Simulation summary

Task: estimate the r2SCAN with HSE06 band edges result for an As-for-Si substitution (AsSi) in Ag₁₀Si₄O₁₃ (P-1) (2i site, fractional coordinates 0.07, 0.97, 0.25, in equilibrium with the competing phases the host would decompose into).
Answer: E_f(q = +1, EF = E_VBM) -0.42 eV, E_f(q = 0, EF = E_VBM) 1.16 eV and E_f(q = -1, EF = E_VBM) 3.03 eV

Task: estimate the r2SCAN with HSE06 band edges result for a La-for-Sr substitution (LaSr) in K₂SrP₄O₁₂ (I-4) (in the growth environment that most promotes this defect) (remark: further charges may be stable).
Answer: E_f(q = +1, EF = E_VBM) -4.05 eV

Q: What does r2SCAN+rVV10 with HSE06 band edges give for interstitial S (Sᵢ) in Mg₂TeS (P3m1) (in the growth environment that most promotes this defect) (remark: further charges may be stable)?
A: The E_f(q = 0, EF = E_VBM) is 2.27 eV, the E_f(q = -1, EF = E_VBM) is 3.58 eV and the E_f(q = -2, EF = E_VBM) is 4.66 eV.

Q: What does r2SCAN with HSE06 band edges give for an Al-for-Sn substitution (AlSn) in Cu₆SnWSe₈ (F-43m) (in the growth environment that most promotes this defect)?
A: The E_f(q = 0, EF = E_VBM) is 0.27 eV and the E_f(q = -1, EF = E_VBM) is 0.41 eV.

Task: estimate the r2SCAN with HSE06 band edges result for an interstitial H atom (Hᵢ) in norsethite BaMg(CO₃)₂ (R-3c) (in the growth environment that most promotes this defect) (remark: further charges may be stable).
Answer: E_f(q = +1, EF = E_VBM) -1.53 eV and E_f(q = -1, EF = E_VBM) 4.86 eV

Task: estimate the r2SCAN with HSE06 band edges result for interstitial O (Oᵢ) in Sr₂GeO₄ (Fddd) (in the growth environment that most promotes this defect).
Answer: E_f(q = +2, EF = E_VBM) 1.15 eV, E_f(q = +1, EF = E_VBM) 1.18 eV, E_f(q = 0, EF = E_VBM) 2.17 eV, E_f(q = -1, EF = E_VBM) 4.86 eV and E_f(q = -2, EF = E_VBM) 8.73 eV

Q: What does r2SCAN with HSE06 band edges give for a Eu-for-In substitution (EuIn) in In₃GaP₄ (P-43m) (in the growth environment that most promotes this defect)?
A: The E_f(q = +1, EF = E_VBM) is 2.44 eV, the E_f(q = 0, EF = E_VBM) is 2.08 eV and the E_f(q = -1, EF = E_VBM) is 2.94 eV.

Q: What does r2SCAN with HSE06 band edges give for a Ba-site vacancy (VBa) in BaHf₂O₅ (C2/m) (2a site (0, 0, 0), most favorable growth conditions for the defect)?
A: The E_f(q = +2, EF = E_VBM) is 2.59 eV, the E_f(q = +1, EF = E_VBM) is 2.86 eV, the E_f(q = -1, EF = E_VBM) is 3.90 eV and the E_f(q = -2, EF = E_VBM) is 5.12 eV.

Task: estimate the r2SCAN with HSE06 band edges result for a N-site vacancy (VN) in YAl₃N₄ (Cm) (2a site (0.57, 0, 0.27), most favorable growth conditions for the defect) (remark: further charges may be stable).
Answer: E_f(q = +3, EF = E_VBM) -4.30 eV, E_f(q = +2, EF = E_VBM) -3.63 eV, E_f(q = +1, EF = E_VBM) -2.05 eV, E_f(q = 0, EF = E_VBM) 0.56 eV and E_f(q = -1, EF = E_VBM) 3.90 eV

Q: What does r2SCAN with HSE06 band edges give for N on O's site in tetragonal BaO2 (I4/mmm) (in equilibrium with the phases into which the crystal would decompose)?
A: The E_f(q = +1, EF = E_VBM) is 0.90 eV, the E_f(q = 0, EF = E_VBM) is 2.20 eV and the E_f(q = -1, EF = E_VBM) is 4.88 eV.

Task: estimate the r2SCAN with HSE06 band edges result for a N-for-O substitution (NO) in SrTiO₃ (P4mm) (Wyckoff site 1b, x = 0.5, y = 0.5, z = 0.02, growth conditions minimizing the defect formation energy) (remark: further charges may be stable; By its imaginary polar vibration the perfect crystal would distort at 0 K, and these numbers are for the undistorted form).
Answer: E_f(q = +3, EF = E_VBM) -1.75 eV, E_f(q = +2, EF = E_VBM) -0.75 eV, E_f(q = +1, EF = E_VBM) 0.88 eV, E_f(q = 0, EF = E_VBM) 2.11 eV and E_f(q = -1, EF = E_VBM) 3.43 eV

Q: What does r2SCAN with HSE06 band edges give for an Al-for-Mg substitution (AlMg) in CaIrO3-type MgGeO₃ (in the growth environment that most promotes this defect)?
A: The E_f(q = +1, EF = E_VBM) is -2.02 eV and the E_f(q = 0, EF = E_VBM) is 2.70 eV.

Q: What does r2SCAN with HSE06 band edges give for a Gd-for-Cu substitution (GdCu) in orthorhombic BaCu₂Se₂ (4c site (0.06, 0.25, 0.89), most favorable growth conditions for this defect) (remark: further charges may be stable)?
A: The E_f(q = +2, EF = E_VBM) is 2.75 eV, the E_f(q = +1, EF = E_VBM) is 4.39 eV and the E_f(q = 0, EF = E_VBM) is 6.07 eV.

Q: What does r2SCAN with HSE06 band edges give for Ga on As's site in Ga2Al2As2O9 (Pbam) (in the growth that favours it most) (remark: further charges may be stable)?
A: The E_f(q = 0, EF = E_VBM) is 1.60 eV, the E_f(q = -1, EF = E_VBM) is 4.83 eV and the E_f(q = -2, EF = E_VBM) is 8.97 eV.

Q: What does r2SCAN with HSE06 band edges give for a Mg-for-Ca substitution (MgCa) in Ca₃(PO₄)₂ (R-3m) (3a site (0, 0, 0), most favorable growth conditions for the defect)?
A: The E_f(q = 0, EF = E_VBM) is 1.03 eV, the E_f(q = -3, EF = E_VBM) is 21.09 eV and the E_f(q = -4, EF = E_VBM) is 27.37 eV.

Task: estimate the r2SCAN with HSE06 band edges result for a Mg-for-La substitution (MgLa) in La₄Si₂O₇S₃ (I4₁/amd) (16h position, fractional coordinates 0, 0.01, 0.34, optimal growth conditions for forming this defect) (remark: further charges may be stable).
Answer: E_f(q = +1, EF = E_VBM) 0.98 eV and E_f(q = -1, EF = E_VBM) 2.76 eV